r2SCAN gives NaLiRuF6 in C2/c a volume of 12.5 Å3/atom.

SOGGA gives As2S2Se in R-3m, No. 166 (under biaxial strain of -0.75% in the (0001) plane) a direction-averaged hole mass mh (harmonic mean) of 0.544 m0.

r2SCAN gives Ag4ZnGa4 in I4/mmm, No. 139 an Ag 4d electron count per atom (filled states) of 9.8, a silver 4d band centre (filled states only, Fermi level at zero) of -5.43 eV, a Zn 3d electron count per atom (filled states) of 10, a zinc 3d band centre (filled states only, Fermi level at zero) of -7.93 eV, a Ga 4s electron count per atom (filled states) of 1.3 and a gallium 4s band centre (filled states only, Fermi level at zero) of -5.98 eV.

r2SCAN+rVV10 predicts that InAlS2 in Cm has a direction-averaged hole mass mh (harmonic mean) of 0.322 m0, a Hill shear modulus of 18.34 GPa, a Young's modulus (Voigt–Reuss–Hill average) of 45.15 GPa, a Poisson's ratio (Voigt–Reuss–Hill average) of 0.231 and a polycrystalline longitudinal sound velocity of 3.825 km/s.

r2SCAN gives Ag2BiGaSe4 in I-4, No. 82 a unit-cell edge length a of 6.126 Å, a c-axis lattice parameter of 12.07 Å, a calculated density of 5.943 g/cm3 and a nearest-neighbor distance averaged over all atoms of 2.536 Å.

HSE06 with spin–orbit coupling gives electrons in monoclinic HfO2 in P21/c a maximum PF/τ at 300 K of 6.5 ×10¹⁰ W/(m K² s), a maximum PF/τ at 600 K of 19 ×10¹⁰ W/(m K² s) and a maximum PF/τ at 900 K of 33 ×10¹⁰ W/(m K² s).

r2SCAN+rVV10 predicts that MgNb2O6 (magnesium metaniobate) in Pbcn, No. 60 has a magnetic moment of 0.00 μB per atom.

r2SCAN with HSE06 band edges predicts that Ge on Ca's site in Ca5Ge3O11 in P-1 (site 2i at 0.29 0.7 0.0) (remark: further charges may be stable) has a (2+/0) defect level above the top of the valence band of 2.93 eV and a (2+/0) defect level below the bottom of the conduction band of 2.26 eV.

OFR2 gives HfLi4Zn in F-43m, No. 216 a DOS within ~0.2 eV of EF of 0.357 states/eV per atom.

r2SCAN gives CaNi4Ga8 in I4/mmm, No. 139 a density of electronic states at εF of 0.31 per eV per atom.

PBEsol predicts that RuSi in R-3m has a volume of 12.3 Å3/atom.

r2SCAN gives La2CuRhO6 in P2_1/m, No. 11 a volume of 12.2 Å3/atom.